DFT results

| Compound | Space group | Case | Functional | Result |
|---|---|---|---|---|
| Ba₄AgSb₃O₁₂ | Im3̄m, cubic | 121Sb Mössbauer parameters | DFT-r2SCAN | Sb IS vs. InSb 6.08 mm/s; Sb quadrupole interaction eQV_zz 13.60 mm/s; electric field gradient V_zz at Sb -31.0 ×10²¹ V/m²; EFG asymmetry parameter η at the Sb site 0.00 |
| AuSn₃Sb₂ | Immm, orthorhombic | 121Sb Mössbauer parameters | r²SCAN+rVV10 | Sb IS vs. InSb -2.38 mm/s; Sb quadrupole interaction eQV_zz 5.64 mm/s; electric field gradient V_zz at Sb -12.9 ×10²¹ V/m²; EFG asymmetry parameter η at the Sb site 0.85 |
| TlSb₄F₁₃ | I4̄, tetragonal | 121Sb Mössbauer parameters | DFT-r2SCAN | Sb IS vs. InSb -6.76 mm/s; Sb quadrupole interaction eQV_zz 16.22 mm/s; electric field gradient V_zz at Sb -37.0 ×10²¹ V/m²; EFG asymmetry parameter η at the Sb site 0.12 |
| Sr2LaSbO6 | Fm-3m | 121Sb Mössbauer spectrum | DFT-r2SCAN | Sb IS vs. InSb 8.36 mm/s; Sb quadrupole interaction eQV_zz 0.00 mm/s |
| IrSbTe | Pca2₁, orthorhombic | 121Sb Mössbauer parameters | DFT-r2SCAN | Sb IS vs. InSb 0.32 mm/s; Sb quadrupole interaction eQV_zz -13.75 mm/s; electric field gradient V_zz at Sb 31.4 ×10²¹ V/m²; EFG asymmetry parameter η at the Sb site 0.01 |